Computed values

Si2SO3 (C2, No. 5) (C2 configuration, 38% heteroatomic pairs) was studied in DFT (PBEsol), where its energy difference ΔE with respect to the C2 arrangement having 54% dissimilar-atom pairs equals -19.58 meV atom⁻¹.